{"compound": "Ca3Ir2Zn3", "space_group": "Cmcm, orthorhombic", "method": "r²SCAN", "calculated band gap [eV]": 0.00}
{"compound": "Ta2TiBi", "space_group": "Cmcm, orthorhombic", "method": "r²SCAN", "calculated band gap [eV]": 0.00}
{"compound": "Rb2PdSe2", "space_group": "Immm, orthorhombic", "method": "HSE06", "calculated band gap [eV]": 1.83}
{"compound": "V2SiSb3", "space_group": "P-4m2, tetragonal", "method": "r²SCAN", "calculated band gap [eV]": 0.00}
{"compound": "Na2HCl", "space_group": "P4/mmm, tetragonal", "method": "r²SCANh", "calculated band gap [eV]": 4.61}
{"compound": "Sn8GePb7", "space_group": "P-4, tetragonal", "method": "WC", "calculated band gap [eV]": 0.00}
{"compound": "GaAl4N2P3", "space_group": "I-4m2", "system": "-3.6% biaxial strain in the (001) plane", "method": "LDA", "calculated band gap [eV]": 0.00}
{"compound": "CuPd2F6", "space_group": "P21/c, monoclinic", "method": "HSE06", "calculated band gap [eV]": 3.23}
{"compound": "Ta2Ni3S8", "space_group": "Pbam, orthorhombic", "method": "r²SCAN", "calculated band gap [eV]": 0.71}
{"compound": "HfZrNb2Ga2", "space_group": "P4/mmm, tetragonal", "method": "PBEsol", "calculated band gap [eV]": 0.00}
{"compound": "MgSiAsP", "space_group": "I212121, orthorhombic", "method": "HSE06", "calculated band gap [eV]": 1.91}
{"compound": "Sn3TeS3Se2", "space_group": "P3m1, trigonal", "system": "using the Pt3TeS3Se2 cell parameters", "method": "HSE06+D3(BJ)", "calculated band gap [eV]": 0.00}
{"compound": "TeAs2", "space_group": "P-3m1, trigonal", "system": "P = 1 GPa", "method": "MN12-SX", "calculated band gap [eV]": 0.00}
{"compound": "fluorite-type BaF2", "experiment": "band gap = 10.5 eV", "method": "LDA", "calculated band gap [eV]": 6.40}
{"compound": "Cs2PoI6", "space_group": "Fm-3m, cubic", "method": "HSE06", "calculated band gap [eV]": 2.18}
{"compound": "CaAuBi", "space_group": "P63mc", "method": "HSE06", "calculated band gap [eV]": 0.00}
{"compound": "C5H6O4Zn", "space_group": "P2/c", "method": "HSE06", "calculated band gap [eV]": 6.76}
{"compound": "CsCaIBr2", "space_group": "I4/mcm", "method": "r²SCAN0", "calculated band gap [eV]": 6.56}
{"compound": "CaRe2O8", "space_group": "P-3m1, trigonal", "method": "HSE06", "calculated band gap [eV]": 5.47}
{"compound": "HgTe6", "space_group": "C2, monoclinic", "method": "HSE06", "calculated band gap [eV]": 1.08}
{"compound": "PbAsSe", "space_group": "Pnna", "method": "r²SCAN+rVV10", "calculated band gap [eV]": 0.00}
{"compound": "weberite-type La3TaO7", "space_group": "Cmcm, orthorhombic", "experiment": "band gap = 4.6 eV (orthorhombic weberite)", "method": "r²SCANh", "calculated band gap [eV]": 4.86}
{"compound": "KNiPO4", "space_group": "Pna21, orthorhombic", "method": "HSE06", "calculated band gap [eV]": 4.72}
{"compound": "HgZnO2", "space_group": "R-3m, rhombohedral", "method": "DD-r²SCANH with spin-orbit coupling", "calculated band gap [eV]": 2.51}